DFT results

With hybrid DFT (HSE06), we obtain for the (11-20) surface of rhombohedral zinc oxide (R3m, no. 160) (6.4 Å thick layer) a mean distance to the nearest neighbour of 1.903 Å, a distance between the film's outermost nuclei of 4.860 Å and a shortest distance between two atoms of 1.856 Å.

With r2SCAN+rVV10, we obtain for rhombohedral Br6 K2 Rb1 Tl1 (R3, no. 146) an electrons per atom (filled shells, Tl 6p) of 1.4, an electrons per atom (filled shells, Br 4p) of 5.5 and a band centre from the valence band top (filled shells, Br 4p) of -0.66 eV.

With DFT (r2SCAN), we obtain for Na2Ga2SiS6 (Fdd2) an energy above hull of 0.0 meV/atom, a cohesive energy of 3.81 eV/atom and a density of 2.64 g/cm³. Measurements on it find a density of 2.662 g/cm³ (orthorhombic, calculated from X-ray cell).

With DFT (r2SCAN), we obtain for tetragonal Co3 Ni1 Sc4 (P4/mmm, no. 123) a nearest neighbours (Sc–Co) of 2.72 Å and a nearest neighbours (Sc–Ni) of 2.74 Å.

Calculations on Cr2Ir (Cmcm) (+3% biaxial strain in the (001) plane) with DFT (r2SCAN) yield a lattice constant a of 2.749 Å, a lattice constant b of 14.17 Å, a lattice constant c of 3.989 Å, a density of 12.66 g/cm³, a mean distance to the nearest neighbour of 2.496 Å and a shortest distance from Cr to its first shell of neighbours of 2.435 Å.

With DFT (r2SCAN), we obtain for monoclinic O8 P2 Pt1 Sr1 (C2/m, no. 12) a bulk modulus of 80 GPa.

With DFT (r2SCAN), we obtain for orthorhombic H4 Mg1 N12 P6 (Cmce, no. 64) a bulk modulus of 113 GPa.

Calculations on mobile holes (h⁺) in rhombohedral In1 Sb1 Se2 (R-3m, no. 166) with r2SCAN+SOC (remark: The undoped crystal's own electrons and holes change the coefficient by 10 μV/K or more up to 10²⁰ per cm³ at 300 K, up to 10²⁰ at 600 K and up to 10²⁰ at 900 K, and the second set's often at heavier doping and lower temperature too. Those values hang on the overlap, and on giving electrons and holes the same relaxation time. r2SCAN can close a real gap. HSE06 gives these bands no gap) yield a Seebeck coefficient at 300 K (doping 1e+18 per cm³) of 4 μV/K, a Seebeck coefficient at 300 K (doping 1e+19 per cm³) of 12 μV/K, a Seebeck coefficient at 300 K (doping 1e+20 per cm³) of 73 μV/K and a Seebeck coefficient at 300 K (doping 1e+21 per cm³) of 39 μV/K.